{"formula": "Gd3Pd2Rh4In3", "sg": "Imm2", "xc": "PET-OMat-S (machine-learned potential)", "cell volume V (Z = 2) [Å³]": 460.5}
{"formula": "tetragonal barium silver oxide (BaAg2O2)", "sg": "I41/amd, #141", "xc": "GGA-PBEsol", "cell volume V [Å³]": 360.1, "number of formula units Z": 4}
{"formula": "tetragonal palladium germanide (Pd5Ge7)", "sg": "I4mm, #107", "xc": "SG4", "cell volume V (Z = 2) [Å³]": 407.3, "volume per atom [Å³]": 16.97}
{"formula": "tetragonal Mg2Pd9Sn intermetallic", "sg": "I4mm, #107", "xc": "r²SCAN", "cell volume V [Å³]": 371.8, "number of atoms in the cell": 24}
{"formula": "orthorhombic scandium nickel rhodium boride (Sc2Ni3Rh3B4)", "sg": "Cmmm, #65", "xc": "PET-OMat-S (machine-learned potential)", "cell volume V (Z = 2) [Å³]": 280.6}
{"formula": "orthorhombic ordered Ge0.5Si0.5O2", "sg": "Ima2, #46", "xc": "MACE-MPA-0+D3(BJ) (machine-learned potential)", "cell volume V (24 atoms) [Å³]": 496.3, "volume per atom [Å³]": 20.68}
{"formula": "monoclinic hafnium titanium nickel germanide (HfTiNi2Ge2)", "sg": "Cm, #8", "xc": "HSE", "cell volume V [Å³]": 185.9, "number of formula units Z": 2, "volume per atom [Å³]": 15.50}
{"formula": "tetragonal TiOF2", "sg": "P4mm, #99", "xc": "r2SCAN+rVV10", "cell volume V [Å³]": 56.60, "number of atoms in the cell": 4}
{"formula": "tetragonal Zr2Ni2Ag intermetallic", "sg": "P4/mbm, #127", "xc": "PET-OMat-S (machine-learned potential)", "cell volume V (Z = 2) [Å³]": 167.3}
{"formula": "orthorhombic Cd2HgSeS2", "sg": "Imm2, #44", "xc": "r2SCAN+rVV10", "cell volume V (Z = 2) [Å³]": 315.4}
{"formula": "tetragonal calcium lead selenide (CaPb4Se5)", "sg": "I4/m, #87", "xc": "HSE", "cell volume V (Z = 2) [Å³]": 576.9, "volume per atom [Å³]": 28.84}
{"formula": "orthorhombic rubidium silver vanadium selenide (Rb2AgVSe4)", "sg": "Fddd, #70", "xc": "GGA-PBE", "cell volume V [Å³]": 2097, "number of atoms in the cell": 64}